Simulation summary

[HISS+SOC] rhombohedral AlHfNaO6Pb (R3): highest zone-centre vibration of the computed cell = 780.0 cm⁻¹, energy of mixing from NaAlPb2O6 and NaAlHf2O6 in the R3 structure = 4.593 meV/atom